First-principles data

Q: What does r2SCAN meta-GGA give for Co2 Fe2 Ga2 Ir1 Ni1 in P-4m2, No. 115?
A: The magnetic moment is 10.57 μB/formula unit.

Task: estimate the GGA-PBEsol result for Co1 Ru7 in Im-3m, No. 229 (remark: another spin order may be lower).
Answer: magnetic moment 3.21 μB/formula unit

Task: estimate the r2SCAN meta-GGA result for Re3ON in P-3m1.
Answer: magnetic moment 0.00 μB/formula unit

Task: estimate the HISS result for C1 Cr2 Pt1 W1 in P4/mmm, No. 123.
Answer: magnetic moment 0.00 μB/formula unit

Task: estimate the r2SCAN meta-GGA result for Ba3 Nb16 O23 in Cmmm, No. 65.
Answer: magnetic moment 0.00 μB/formula unit

Task: estimate the GGA-PBEsol result for Co2 Fe1 Ni1 in P-6m2, No. 187 (remark: another spin order may be lower).
Answer: magnetic moment 6.09 μB/formula unit

Task: estimate the r2SCAN+U result for K1 Nb1 O6 W1 in P2, No. 3.
Answer: magnetic moment 0.00 μB/formula unit

Task: estimate the AM05 result for HfCrN2 in P-3m1 (remark: another spin order may be lower).
Answer: magnetic moment 2.37 μB/formula unit

Q: What does AM05+SOC give for Fe4 Hf1 Ti1 in F-43m, No. 216 (remark: doubtful)?
A: The magnetic moment is 6.35 μB/formula unit.

Task: estimate the PBE0 result for F1 H1 in Cmc2_1, No. 36.
Answer: magnetic moment 0.00 μB/formula unit

Task: estimate the r2SCAN meta-GGA result for Cs1 S4 Ta1 Tl2 in I-42m, No. 121.
Answer: magnetic moment 0.00 μB/formula unit

Q: What does DFT-LDA give for Co1 Cu1 in Pm-3m, No. 221 (remark: another spin order may be lower)?
A: The magnetic moment is 1.45 μB/formula unit.